Simulation summary

| Compound | Symmetry | Case | Functional | Remark | Result |
|---|---|---|---|---|---|
| NiTiSi2 | No. 129 | - | HSE | - | lowest Γ-point phonon frequency excluding acoustic modes (imaginary reported as negative) 153.3 cm⁻¹ |
| InAl5P4Bi2 | No. 156 | - | GGA-PBEsol | - | lowest Γ-point phonon frequency excluding acoustic modes (imaginary reported as negative) 10.97 cm⁻¹ |
| Ag2RuZr | No. 139 | - | LDA | - | lowest Γ-point phonon frequency excluding acoustic modes (imaginary reported as negative) 129.5 cm⁻¹ |
| Cu2AuSbS4 | No. 121 | +2% [001] uniaxial strain, lateral dimensions fixed | GGA-PBEsol | - | lowest Γ-point phonon frequency excluding acoustic modes (imaginary reported as negative) 16.20 cm⁻¹ |
| Ga2Au2Ba | No. 139 | - | r²SCAN | - | lowest Γ-point phonon frequency excluding acoustic modes (imaginary reported as negative) 57.27 cm⁻¹ |
| Heusler MgNi2In | Fm-3m | - | PET-OMat-S (machine-learned potential) | - | lowest Γ-point phonon frequency excluding acoustic modes (imaginary reported as negative) 127.0 cm⁻¹ |
| SnHfGe2O8 | No. 35 | - | PET-MAD-S 1.6 (machine-learned potential) | - | lowest Γ-point phonon frequency excluding acoustic modes (imaginary reported as negative) 100.1 cm⁻¹; average lattice thermal conductivity at 300 K 15.68 W/(m·K); average lattice thermal conductivity of the isotopically pure crystal at 300 K 15.99 W/(m·K) |
| CuSiO3 | Pmma | +0.5% biaxial strain in the (001) plane | SevenNet-0+D3(BJ) (machine-learned potential) | not the ground state | lowest Γ-point phonon frequency excluding acoustic modes (imaginary reported as negative) 54.56 cm⁻¹ |
| Ba2H3Br | No. 164 | +4.5% shear, axes [11-20] and [1-100] | GGA-PBEsol | - | lowest Γ-point phonon frequency excluding acoustic modes (imaginary reported as negative) 67.90 cm⁻¹; average high-frequency dielectric constant 4.566; n_avg (long-wavelength limit, mean over directions) 2.137 |
| MgVO3 | Cmcm | -2% uniaxial strain along [001] | GGA-PBEsol | - | lowest Γ-point phonon frequency excluding acoustic modes (imaginary reported as negative) 90.60 cm⁻¹ |
| AgTi2 | No. 139 | +1% uniaxial deformation along [100] | GAM | - | lowest Γ-point phonon frequency excluding acoustic modes (imaginary reported as negative) 135.7 cm⁻¹ |
| Cs4In4PoTe3 | I4mm | - | r²SCAN | - | lowest Γ-point phonon frequency excluding acoustic modes (imaginary reported as negative) -32.45 cm⁻¹ |